DFT results

1. ScMgRh2 (space group P4/mmm, no. 123): r²SCAN states at the Fermi level per eV per atom of its element (Sc 3d) 0.24, states at the Fermi level per eV per atom of its element (Rh 4d) 0.35
2. Y2NiSi3 (space group Fmmm): r²SCAN states at the Fermi level per eV per atom of its element (Y 4d) 0.75, states at the Fermi level per eV per atom of its element (Ni 3d) 0.40, states at the Fermi level per eV per atom of its element (Si 3p) 0.14
3. Sr3Mg2Bi4 (space group C2/m): r2SCAN+rVV10 states at the Fermi level per eV per atom of its element (Sr 4d) 0.11, states at the Fermi level per eV per atom of its element (Bi 6s) 0.009, states at the Fermi level per eV per atom of its element (Bi 6p) 0.28
4. Mg6GaSn (space group P4/mmm): r²SCAN states at the Fermi level per eV per atom of its element (Ga 4s) 0.045, states at the Fermi level per eV per atom of its element (Ga 4p) 0.68, states at the Fermi level per eV per atom of its element (Sn 5s) 0.033, states at the Fermi level per eV per atom of its element (Sn 5p) 0.45
5. SrY3Ag4 (space group P4/mmm, no. 123): r²SCAN states at the Fermi level per eV per atom of its element (Sr 4d) 0.58, states at the Fermi level per eV per atom of its element (Y 4d) 0.98, states at the Fermi level per eV per atom of its element (Ag 4d) 0.058
6. La2AlSb4 (space group P-4m2, no. 115): r2SCAN+rVV10 states at the Fermi level per eV per atom of its element (La 5d) 0.35, states at the Fermi level per eV per atom of its element (La 4f) 0.066, states at the Fermi level per eV per atom of its element (Al 3p) 0.15, states at the Fermi level per eV per atom of its element (Sb 5s) 0.028, states at the Fermi level per eV per atom of its element (Sb 5p) 0.14
7. Sc3ZnGa2 (space group P-3m1, no. 164): r²SCAN states at the Fermi level per eV per atom of its element (Sc 3d) 0.85, states at the Fermi level per eV per atom of its element (Zn 3d) 0.015, states at the Fermi level per eV per atom of its element (Ga 4s) 0.019, states at the Fermi level per eV per atom of its element (Ga 4p) 0.14
8. Y3AgC (space group Pnma): r²SCAN states at the Fermi level per eV per atom of its element (Y 4d) 0.73, states at the Fermi level per eV per atom of its element (Ag 4d) 0.034, states at the Fermi level per eV per atom of its element (C 2p) 0.15
9. FePS (space group Pmn2_1, no. 31): r²SCAN states at the Fermi level per eV per atom of its element (Fe 3d) 0.17, states at the Fermi level per eV per atom of its element (P 3p) 0.053, states at the Fermi level per eV per atom of its element (S 3p) 0.14
10. Sr4CuRh2O9 (space group C2, no. 5): r2SCAN+U states at the Fermi level per eV per atom of its element (Sr 4d) 0.040, states at the Fermi level per eV per atom of its element (Cu 3d) 0.043, states at the Fermi level per eV per atom of its element (Rh 4d) 1.06, states at the Fermi level per eV per atom of its element (O 2p) 0.21
11. Ca3ZnIn (space group Cmcm, no. 63): r²SCAN states at the Fermi level per eV per atom of its element (Ca 3d) 0.47, states at the Fermi level per eV per atom of its element (Zn 3d) 0.007, states at the Fermi level per eV per atom of its element (In 5s) 0.014, states at the Fermi level per eV per atom of its element (In 5p) 0.76
12. Sc2Cr3Ge4 (space group P2_1/c, no. 14): r²SCAN states at the Fermi level per eV per atom of its element (Sc 3d) 0.61, states at the Fermi level per eV per atom of its element (Cr 3d) 0.72, states at the Fermi level per eV per atom of its element (Ge 4s) 0.017, states at the Fermi level per eV per atom of its element (Ge 4p) 0.20
13. La12ZnSn3 (space group P4/mmm, no. 123): r²SCAN states at the Fermi level per eV per atom of its element (La 5d) 1.32, states at the Fermi level per eV per atom of its element (La 4f) 0.15, states at the Fermi level per eV per atom of its element (Zn 3d) 0.013, states at the Fermi level per eV per atom of its element (Sn 5s) 0.020, states at the Fermi level per eV per atom of its element (Sn 5p) 0.38
14. HfIr7 (space group Fm-3m, no. 225): r²SCAN states at the Fermi level per eV per atom of its element (Hf 5d) 0.18, states at the Fermi level per eV per atom of its element (Ir 5d) 0.60
15. Ba2SrGeO (space group P4/mmm, no. 123): r2SCAN+rVV10 states at the Fermi level per eV per atom of its element (Ba 5d) 0.024, states at the Fermi level per eV per atom of its element (Sr 4d) 0.016, states at the Fermi level per eV per atom of its element (Ge 4s) 0.00, states at the Fermi level per eV per atom of its element (Ge 4p) 0.023, states at the Fermi level per eV per atom of its element (O 2p) 0.00
16. CaRh4P2 (space group P4_2/mnm, no. 136): r²SCAN states at the Fermi level per eV per atom of its element (Ca 3d) 0.18, states at the Fermi level per eV per atom of its element (Rh 4d) 0.54, states at the Fermi level per eV per atom of its element (P 3p) 0.21
17. HfNiGa (space group P-62m, no. 189): r²SCAN states at the Fermi level per eV per atom of its element (Hf 5d) 0.32, states at the Fermi level per eV per atom of its element (Ni 3d) 0.22, states at the Fermi level per eV per atom of its element (Ga 4s) 0.012, states at the Fermi level per eV per atom of its element (Ga 4p) 0.11
18. HfZr2Ni2Rh2As4 (space group Pm): r²SCAN states at the Fermi level per eV per atom of its element (Hf 5d) 0.53, states at the Fermi level per eV per atom of its element (Zr 4d) 0.85, states at the Fermi level per eV per atom of its element (Ni 3d) 0.63, states at the Fermi level per eV per atom of its element (Rh 4d) 1.07, states at the Fermi level per eV per atom of its element (As 4s) 0.020, states at the Fermi level per eV per atom of its element (As 4p) 0.35
19. TaV2Ga2 (space group C2/m, no. 12): r²SCAN states at the Fermi level per eV per atom of its element (Ta 5d) 0.49, states at the Fermi level per eV per atom of its element (V 3d) 0.85, states at the Fermi level per eV per atom of its element (Ga 4s) 0.013, states at the Fermi level per eV per atom of its element (Ga 4p) 0.11
20. IrCuZn2 (space group P4/mmm): r²SCAN states at the Fermi level per eV per atom of its element (Ir 5d) 0.42, states at the Fermi level per eV per atom of its element (Cu 3d) 0.039, states at the Fermi level per eV per atom of its element (Zn 3d) 0.012
21. CaIrZnGa (space group Cmc2_1, no. 36): r²SCAN states at the Fermi level per eV per atom of its element (Ca 3d) 0.36, states at the Fermi level per eV per atom of its element (Ir 5d) 0.52, states at the Fermi level per eV per atom of its element (Zn 3d) 0.014, states at the Fermi level per eV per atom of its element (Ga 4s) 0.056, states at the Fermi level per eV per atom of its element (Ga 4p) 0.68
22. Ba2YAg3Bi4 (space group P-4m2, no. 115): r2SCAN+rVV10 states at the Fermi level per eV per atom of its element (Ba 5d) 0.45, states at the Fermi level per eV per atom of its element (Y 4d) 1.50, states at the Fermi level per eV per atom of its element (Ag 4d) 0.032, states at the Fermi level per eV per atom of its element (Bi 6s) 0.020, states at the Fermi level per eV per atom of its element (Bi 6p) 0.18
23. CaMgAg (space group C2/m): r²SCAN states at the Fermi level per eV per atom of its element (Ca 3d) 0.57, states at the Fermi level per eV per atom of its element (Ag 4d) 0.028
24. Zn2In2Ga (space group P4/mbm, no. 127): r²SCAN states at the Fermi level per eV per atom of its element (Zn 3d) 0.011, states at the Fermi level per eV per atom of its element (In 5s) 0.15, states at the Fermi level per eV per atom of its element (In 5p) 0.35, states at the Fermi level per eV per atom of its element (Ga 4s) 0.13, states at the Fermi level per eV per atom of its element (Ga 4p) 0.37
25. MnFePt2 (space group P4/mmm, no. 123): r²SCAN states at the Fermi level per eV per atom of its element (Mn 3d) 0.17, states at the Fermi level per eV per atom of its element (Fe 3d) 0.69, states at the Fermi level per eV per atom of its element (Pt 5d) 0.17
26. Sr2PdPt2 (space group C2/c): r²SCAN states at the Fermi level per eV per atom of its element (Sr 4d) 0.26, states at the Fermi level per eV per atom of its element (Pd 4d) 0.25, states at the Fermi level per eV per atom of its element (Pt 5d) 0.24
27. TiPd2Pt3 (space group Cmmm, no. 65): r²SCAN states at the Fermi level per eV per atom of its element (Ti 3d) 0.44, states at the Fermi level per eV per atom of its element (Pd 4d) 0.57, states at the Fermi level per eV per atom of its element (Pt 5d) 0.59
28. La2MgNi3Ga4 (space group P-4m2, no. 115): r²SCAN states at the Fermi level per eV per atom of its element (La 5d) 0.82, states at the Fermi level per eV per atom of its element (La 4f) 0.079, states at the Fermi level per eV per atom of its element (Ni 3d) 0.58, states at the Fermi level per eV per atom of its element (Ga 4s) 0.028, states at the Fermi level per eV per atom of its element (Ga 4p) 0.67
29. Nb5Fe4P4 (space group I4/m): r²SCAN states at the Fermi level per eV per atom of its element (Nb 4d) 0.49, states at the Fermi level per eV per atom of its element (Fe 3d) 0.80, states at the Fermi level per eV per atom of its element (P 3p) 0.058
30. Ca2Ni6BP (space group R-3m, no. 166): r²SCAN states at the Fermi level per eV per atom of its element (Ca 3d) 0.20, states at the Fermi level per eV per atom of its element (Ni 3d) 0.69, states at the Fermi level per eV per atom of its element (B 2p) 0.22, states at the Fermi level per eV per atom of its element (P 3p) 0.45
31. V3C2As (space group P6_3/mmc, no. 194): r²SCAN states at the Fermi level per eV per atom of its element (V 3d) 1.17, states at the Fermi level per eV per atom of its element (C 2p) 0.085, states at the Fermi level per eV per atom of its element (As 4s) 0.026, states at the Fermi level per eV per atom of its element (As 4p) 0.14
32. Sc4Co4Ge7 (space group I4/mmm, no. 139): r²SCAN states at the Fermi level per eV per atom of its element (Sc 3d) 0.53, states at the Fermi level per eV per atom of its element (Co 3d) 0.89, states at the Fermi level per eV per atom of its element (Ge 4s) 0.019, states at the Fermi level per eV per atom of its element (Ge 4p) 0.21